Computed values

Q: What does the Bethe-Salpeter equation for an X-ray absorption spectrum (on r2SCAN's bands) give for SrSiN2 (P2_1/c, #14) (remark: at one of N's 2 sites)?
A: The cross-section at the first peak of the N K edge by the Bethe-Salpeter equation is 1.52 Mb.